Q: What does r²SCAN give for AuScGeO5 (P-1)?
A: The unit cell volume (Z = 2) is 212.5 Å³.

Task: estimate the PBEsol result for trigonal PtPd2 (P-3m1, No. 164).
Answer: cell volume 44.04 Å³ and number of formula units Z 1

Q: What does MACE-MPA-0 (machine-learned potential) give for tetragonal Nb2RuFe (P4/mmm, No. 123)?
A: The conventional cell volume is 61.39 Å³, the number of formula units Z is 1 and the volume per atom is 15.35 Å³.

Q: What does r²SCAN give for orthorhombic GaTi2V2Se8 (Imm2, No. 44)?
A: The volume of the unit cell is 566.3 Å³ and the number of atoms in the cell is 26.